Computed values

- orthorhombic Ba2BiNbO6 (Cmc21, #36): LAK unit cell volume (40 atoms) 800.8 Å³, volume per atom 20.02 Å³
- Au2AgZn4 (R-3m): r2SCAN+SOC unit-cell volume (hexagonal axes, Z = 3) 346.2 Å³
- rhombohedral Ba3Sb2O8 (R-3m, #166): MACE-MPA-0 (machine-learned potential) conventional cell volume (hexagonal axes) 710.7 Å³, number of atoms in the cell 39
- rhombohedral HfSiC2 (R3m, #160): MACE-MPA-0+D3(BJ) (machine-learned potential) unit cell volume (hexagonal axes) 157.7 Å³, number of atoms in the cell 12
- Fe2Mn3Ni3 (Pmmm): PET-OMat-S (machine-learned potential) unit cell volume 90.21 Å³, number of atoms in the cell 8
- orthorhombic La12GaSi5 (Immm, #71): r2SCAN+rVV10 cell volume V 1065 Å³, number of formula units Z 2
- triclinic In2BAlSb4 (P1, #1): MACE-MPA-0 (machine-learned potential) cell volume (Z = 1) 238.9 Å³, volume per atom 29.86 Å³
- orthorhombic K3PO4 (Cmc21, #36): DFT (PBE) volume of the unit cell 565.8 Å³, number of atoms in the cell 32